Within r2SCAN+rVV10, C8H16Au2N8Zn (space group No. 12) is found to have a maximum phonon frequency of 3518 cm⁻¹, a highest LO phonon frequency at Γ of 3515 cm⁻¹, a mean vibrational frequency of 1110 cm⁻¹, a ΘD from the first moment of the phonon DOS of 2129 K, a largest phonon band gap of 818 cm⁻¹ and a zero-point vibrational energy of 206.4 meV atom⁻¹.